With r²SCAN, we obtain for the 193Ir Mössbauer spectrum of Sr2IrTaO6 (space group C2/m) an Ir Mössbauer shift δ (w.r.t. Ir metal) of -2.13 mm/s.
With r²SCAN, we obtain for the 193Ir Mössbauer parameters of tetragonal Y₂Ni₃IrAs₄ (space group P-4m2, tetragonal) an Ir Mössbauer shift δ (w.r.t. Ir metal) of -0.71 mm/s.
With r²SCAN, we obtain for the 193Ir Mössbauer parameters of orthorhombic Mg₂TiIr₂ (space group Cmmm, orthorhombic) an Ir Mössbauer shift δ (w.r.t. Ir metal) of 0.75 mm/s.